{"compound": "ZnMoO4", "space_group": "P2/c", "system": "Zn migration by the vacancy mechanism, charge: 2, path: the easiest that leads in all three directions", "method": "r²SCAN on a learned potential's paths", "E_m (3D) [eV]": 1.69}
{"compound": "ScZrFe2", "space_group": "Fm-3m, #225", "method": "r²SCAN + spin-orbit coupling", "iron orbital moment m_orb for S ∥ c [μB]": 0.053}
{"compound": "InSn2", "space_group": "C2/m, #12", "method": "r2SCAN", "CIE 1976 lightness": 95, "a*": 0.00, "b* (CIELAB color)": -1, "CIELAB chroma": 1}
{"compound": "CeNi(PO4)2", "space_group": "P-3m1", "method": "r²SCAN+U", "E_form [eV atom⁻¹]": -2.61}
{"compound": "CoS2O6F2", "space_group": "P-3", "system": "at 300 K", "method": "r²SCAN+U+rVV10", "lattice thermal conductivity κ_L for 100 nm grains [W/m-K]": 1.8, "heat capacity at constant volume (C_v) [MJ/(m³ K)]": 2.10}
{"compound": "β-YbAlB4", "method": "r2SCAN", "remark": "metallic, and in good metals electrons carry most of the heat", "B/G": 1.10, "speed of longitudinal sound waves [km s⁻¹]": 7.55, "shear sound velocity [km s⁻¹]": 4.84, "mean sound velocity v_m [km s⁻¹]": 5.31, "T_Debye [K]": 737, "minimal lattice thermal conductivity (k_min) [W/m-K]": 2.1}
{"compound": "wurtzite BeTe", "system": "carriers: holes", "method": "a model fitted to full electron-phonon transport (PBEsol, on bands fitted to HSE06's, with spin-orbit coupling)", "optimal orientation-averaged p-type S²σ from a model fitted to full e-ph matrix elements [μW/(cm K²)]": 20}
{"compound": "Ba2CaNpO6", "space_group": "P2_1/c, #14", "method": "r2SCAN", "spontaneous magnetization [T]": 0.072}